compound & symmetry & functional & result \\
\hline
La₁₀Sn₃Bi₃ & P6̄2m, #189 & DFT-r2SCAN & per-atom electron population of the occupied Sn(5p) states 3.0; band center ε_5p − EF of occupied Sn states -1.59 eV; per-atom electron population of the occupied Bi(6s) states 1.6; band center ε_6s − EF of occupied Bi states -10.93 eV; per-atom electron population of the occupied Bi(6p) states 3.6; band center ε_6p − EF of occupied Bi states -2.54 eV \\
ZrVP & P4/nmm & DFT-r2SCAN & per-atom electron population of the occupied Zr(4d) states 3.3; band center ε_4d − EF of occupied Zr states -2.70 eV; per-atom electron population of the occupied V(3d) states 4.1; band center ε_3d − EF of occupied V states -2.11 eV; per-atom electron population of the occupied P(3p) states 3.7; band center ε_3p − EF of occupied P states -4.78 eV \\
MgIn4Sn3 & Immm & DFT-r2SCAN & per-atom electron population of the occupied In(5s) states 1.3; band center ε_5s − EF of occupied In states -4.77 eV; per-atom electron population of the occupied In(5p) states 1.9; band center ε_5p − EF of occupied In states -3.64 eV; per-atom electron population of the occupied Sn(5s) states 1.7; band center ε_5s − EF of occupied Sn states -6.63 eV \\
Ba2Pt3AuGa4 & P-4m2 & DFT-r2SCAN & per-atom electron population of the occupied Ba(5p) states 5.9; band center ε_5p − EF of occupied Ba states -13.34 eV; per-atom electron population of the occupied Pt(5d) states 9.1; band center ε_5d − EF of occupied Pt states -3.22 eV; per-atom electron population of the occupied Au(5d) states 9.6; band center ε_5d − EF of occupied Au states -5.06 eV \\